Crystal & Theory & Modulus of rigidity [GPa] & E-modulus [GPa] \\
\hline
NaCl-type BiLa & r²SCAN+rVV10 & 31 & 78 \\